DFT results

tetragonal Ni8Cu (No. 139) / PBEsol+DMFT / Sommerfeld parameter γ 180.18 mJ/(mol K²)
α-MoB / PBEsol+DMFT / Sommerfeld parameter γ 1.630 mJ/(mol K²); vs observed: MoB (phase not stated): Sommerfeld coefficient 2.32 mJ/(mol K²)
rhombohedral Be6NiZn (No. 166), (11-20) face, 3.7 Å thick film / PBEsol+DMFT / Sommerfeld parameter γ 9.400 mJ/(mol K²)
hexagonal FeB2 (No. 194), (10-10) face, 4.8 Å thick film / PBEsol+DMFT / Sommerfeld parameter γ 8.667 mJ/(mol K²)
tetragonal BaNiSi (No. 129) / PBEsol+DMFT / Sommerfeld parameter γ 5.019 mJ/(mol K²)
orthorhombic ZrNiGe (No. 62), (100) face, 6.5 Å thick film / PBEsol+DMFT / Sommerfeld parameter γ 3.270 mJ/(mol K²)
tetragonal Rh2Co3 (No. 139), P = 4 GPa / PBEsol+DMFT / Sommerfeld parameter γ 58.35 mJ/(mol K²)
tetragonal ordered W0.8Mo0.2 (No. 87), (100) face, 3.5 Å thick film / PBEsol+DMFT / Sommerfeld parameter γ 2.024 mJ/(mol K²)
hexagonal SrPd3Cu2 (No. 191), in the SrPd3Au2 lattice / PBEsol+DMFT / Sommerfeld parameter γ 4.914 mJ/(mol K²)
orthorhombic AgNiCuAl (No. 47) / PBEsol+DMFT / Sommerfeld parameter γ 4.920 mJ/(mol K²)
hexagonal MoRu2Co (No. 187), (11-20) face, 6.7 Å thick film / PBEsol+DMFT / Sommerfeld parameter γ 45.64 mJ/(mol K²)
CuAl2-type FeSn2, (001) biaxial strain, ε = -0.8% / PBEsol+DMFT / Sommerfeld parameter γ 43.35 mJ/(mol K²)
TiAu2 (P6/mmm) / PBEsol+DMFT / Sommerfeld parameter γ 5.529 mJ/(mol K²)
Mn2As (F-43m) / PBEsol+DMFT / Sommerfeld parameter γ 16.608 mJ/(mol K²)
hexagonal Zr3V3SiAs2 (No. 189) / PBEsol+DMFT / Sommerfeld parameter γ 84.420 mJ/(mol K²)
Sc4RuCu2Ga (R-3m) / PBEsol+DMFT / Sommerfeld parameter γ 11.984 mJ/(mol K²)
cubic Ti2NbGa (No. 225) / PBEsol+DMFT / Sommerfeld parameter γ 8.464 mJ/(mol K²)
rhombohedral Ti3O (No. 167) / PBEsol+DMFT / Sommerfeld parameter γ 5.516 mJ/(mol K²)
Pd4Ni (I4/mmm) / PBEsol+DMFT / Sommerfeld parameter γ 43.435 mJ/(mol K²)
tetragonal ZrTiZnGa (No. 119), (001) biaxial strain, ε = -2.4% / PBEsol+DMFT / Sommerfeld parameter γ 8.956 mJ/(mol K²)
SnNi2SeS2 (C2/m) / PBEsol+DMFT / Sommerfeld parameter γ 17.910 mJ/(mol K²)
MnCo3Ni (Cm) / PBEsol+DMFT / Sommerfeld parameter γ 67.85 mJ/(mol K²)
RuAl8 (I4/mmm), (110) surface, 11.9 Å film / PBEsol+DMFT / Sommerfeld parameter γ 11.646 mJ/(mol K²)
tetragonal TiTa2Ge2 (No. 127) / PBEsol+DMFT / Sommerfeld parameter γ 3.655 mJ/(mol K²)
IrCo2Pt2 (P4/n), on the lattice of IrCo2Ni2 / PBEsol+DMFT / Sommerfeld parameter γ 23.870 mJ/(mol K²)
orthorhombic Mg4PdRh (No. 65) / PBEsol+DMFT / Sommerfeld parameter γ 6.282 mJ/(mol K²)
rhombohedral TiMoRuCo3 (No. 160) / PBEsol+DMFT / Sommerfeld parameter γ 28.632 mJ/(mol K²)
triclinic Y3CuSe6 (No. 2), +2% uniaxial deformation along [001] / PBEsol+DMFT / Sommerfeld parameter γ 4.24 mJ/(mol K²)
tetragonal CoPtNiCuAl4 (No. 107) / PBEsol+DMFT / Sommerfeld parameter γ 19.112 mJ/(mol K²)
tetragonal Co5AlSi4 (No. 123) / PBEsol+DMFT / Sommerfeld parameter γ 38.94 mJ/(mol K²)
tetragonal IrCo2Al (No. 123) / PBEsol+DMFT / Sommerfeld parameter γ 19.680 mJ/(mol K²)
hexagonal CrAs2 (No. 194) / PBEsol+DMFT / Sommerfeld parameter γ 1.785 mJ/(mol K²)